First-principles data

PBEsol+DMFT run on SrTiPt₂Ga (I4̄m2) finished: electronic specific heat coefficient = 15.525 mJ/(mol K²)
PBEsol+DMFT run on Ti₂MnFe (Fm3̄m) finished: electronic specific heat coefficient = 13.892 mJ/(mol K²)
PBEsol+DMFT run on BaIrRhB2 (I-4m2), (100) surface, 3.9 Å film finished: electronic specific heat coefficient = 9.545 mJ/(mol K²)
PBEsol+DMFT run on FeCo₃B₂ (Fmm2) finished: electronic specific heat coefficient = 88.08 mJ/(mol K²)
PBEsol+DMFT run on Heusler GdPd₂In, under biaxial strain of -1% in the (001) plane finished: electronic specific heat coefficient = 5.416 mJ/(mol K²)
PBEsol+DMFT run on Au₃Ni₄Si (P4/mmm), under 9 GPa pressure finished: electronic specific heat coefficient = 17.304 mJ/(mol K²)
PBEsol+DMFT run on Ru3Zn (Pmmm) finished: electronic specific heat coefficient = 10.768 mJ/(mol K²)
PBEsol+DMFT run on CoFe (C2/m) finished: electronic specific heat coefficient = 14.752 mJ/(mol K²)
PBEsol+DMFT run on Ta₂Co₁₂AlGa (I4/mmm) finished: electronic specific heat coefficient = 119.95 mJ/(mol K²)
PBEsol+DMFT run on LaNiGe (I4₁md) finished: electronic specific heat coefficient = 6.192 mJ/(mol K²)
PBEsol+DMFT run on Mo4W5 (P-3m1) finished: electronic specific heat coefficient = 11.106 mJ/(mol K²)
PBEsol+DMFT run on Ni₂AuIn₄, thin (101̄1)-oriented layer, around 7 Å in thickness, indices relative to the ordered structure's axes, outermost In exchanged for Bi finished: electronic specific heat coefficient = 9.772 mJ/(mol K²)